Calculations on half-Heusler SnAuY (F-43m) with CHGNet 0.3.0 (machine-learned potential) yield a unit cell volume of 308.0 Å³, a number of formula units Z of 4 and a volume per atom of 25.67 Å³. Calculations on monoclinic CoW2MgP4 (P21/m) with r²SCAN+rVV10 yield a volume of the conventional unit cell (16 atoms) of 233.3 Å³. With SevenNet-l3i5 (machine-learned potential), we obtain for orthorhombic Sn2Li2O5 (Ccc2) a cell volume V (36 atoms) of 568.1 Å³. Calculations on Cs2PbSnF6 (R3) with r²SCAN+rVV10 yield a unit-cell volume (hexagonal axes) of 642.3 Å³, a number of atoms in the cell of 30 and a volume per atom of 21.41 Å³. Calculations on rhombohedral RhKO2 (R-3m) with r²SCAN+rVV10 yield a cell volume (hexagonal axes) of 148.9 Å³, a number of atoms in the cell of 12 and a volume per atom of 12.41 Å³. With r2SCAN, we obtain for Sr3CaMgIn3 (R3m) a unit-cell volume (hexagonal axes) of 783.9 Å³ and a number of atoms in the cell of 24. Calculations on orthorhombic Zn2Pd5Cr (Pbam) with r2SCAN yield a unit-cell volume (16 atoms) of 232.0 Å³. With r²SCAN+D3(BJ), we obtain for monoclinic TiZrHfSe4S2 (Cm) a volume of the conventional unit cell of 421.0 Å³ and a number of atoms in the cell of 18. Calculations on trigonal Cd3SeTe2 (P-3m1) with PBEsol yield a unit cell volume (6 atoms) of 152.8 Å³ and a volume per atom of 25.46 Å³. With r2SCAN, we obtain for K2NiF4-type Ca2GeO4 (I4/mmm) a cell volume of 164.0 Å³ and a number of formula units Z of 2. With r²SCAN+U, we obtain for triclinic V4LiO5F7 (P1) a unit-cell volume (17 atoms) of 193.6 Å³. With PBEsol, we obtain for beta-Li3N a volume of the conventional unit cell of 67.41 Å³ and a number of atoms in the cell of 8.